Computed values

Q: What does PBEsol+DMFT give for CuIrI6 [C2/m]?
A: The largest lasting moment of a d shell in the paramagnet is 0.007 μB, the largest instantaneous moment of a d shell is 0.171 μB and the mass enhancement of the quasiparticles is 1.000.

Q: What does PBEsol+DMFT give for Ru2Al3 [I4/mmm]?
A: The largest lasting moment of a d shell in the paramagnet is 0.000 μB, the largest instantaneous moment of a d shell is 1.364 μB and the mass enhancement of the quasiparticles is 1.079.

Q: What does PBEsol+DMFT give for Ca3CoC4 [#12]?
A: The largest lasting moment of a d shell in the paramagnet is 0.422 μB, the largest instantaneous moment of a d shell is 1.373 μB and the mass enhancement of the quasiparticles is 1.791.

Q: What does PBEsol+DMFT give for MnPd5 [#38] (-0.75% [100] uniaxial strain)?
A: The largest lasting moment of a d shell in the paramagnet is 4.132 μB and the largest instantaneous moment of a d shell is 4.207 μB.

Task: estimate the PBEsol+DMFT result for MnFe5PtNi [#38].
Answer: largest lasting moment of a d shell in the paramagnet 3.313 μB and largest instantaneous moment of a d shell 3.528 μB

Task: estimate the PBEsol+DMFT result for Co2Pd3Ni3 [#6].
Answer: largest lasting moment of a d shell in the paramagnet 1.761 μB and largest instantaneous moment of a d shell 1.937 μB

Q: What does PBEsol+DMFT give for L12 Fe3Ga ((001)-plane biaxial strain: +2%)?
A: The largest lasting moment of a d shell in the paramagnet is 1.999 μB and the largest instantaneous moment of a d shell is 2.433 μB.

Q: What does PBEsol+DMFT give for η-diiron carbide?
A: The largest lasting moment of a d shell in the paramagnet is 0.906 μB, the largest instantaneous moment of a d shell is 1.929 μB and the mass enhancement of the quasiparticles is 2.271.

Q: What does PBEsol+DMFT give for Pd6Ge2S [P-62m]?
A: The largest lasting moment of a d shell in the paramagnet is 0.019 μB and the largest instantaneous moment of a d shell is 0.750 μB.

Q: What does PBEsol+DMFT give for titanium diboride [#166]?
A: The largest lasting moment of a d shell in the paramagnet is 0.071 μB, the largest instantaneous moment of a d shell is 1.539 μB and the mass enhancement of the quasiparticles is 1.082.

Q: What does PBEsol+DMFT give for CoIn2Cu [#123] (remark: not the ground state)?
A: The largest lasting moment of a d shell in the paramagnet is 0.488 μB, the largest instantaneous moment of a d shell is 1.414 μB and the mass enhancement of the quasiparticles is 1.842.

Q: What does PBEsol+DMFT give for MoPd4Ag [Pmmm]?
A: The largest lasting moment of a d shell in the paramagnet is 0.230 μB, the largest instantaneous moment of a d shell is 1.853 μB and the mass enhancement of the quasiparticles is 1.139.

Task: estimate the PBEsol+DMFT result for VPd2 [#63].
Answer: largest lasting moment of a d shell in the paramagnet 0.920 μB, largest instantaneous moment of a d shell 2.157 μB and mass enhancement of the quasiparticles 1.808

Q: What does PBEsol+DMFT give for CoPd2Ni2 [I4mm]?
A: The largest lasting moment of a d shell in the paramagnet is 1.634 μB and the largest instantaneous moment of a d shell is 1.899 μB.

Task: estimate the PBEsol+DMFT result for Sr2Mn3As2O2 [#119].
Answer: largest lasting moment of a d shell in the paramagnet 4.628 μB and largest instantaneous moment of a d shell 4.665 μB

Q: What does PBEsol+DMFT give for Zr2CrMnCo2 [Cmcm]?
A: The largest lasting moment of a d shell in the paramagnet is 1.078 μB, the largest instantaneous moment of a d shell is 2.268 μB and the mass enhancement of the quasiparticles is 1.664.